First-principles data

monoclinic RbTi4O8 (Cm) | DFT-HSE06 | calculated band-gap energy 1.04 eV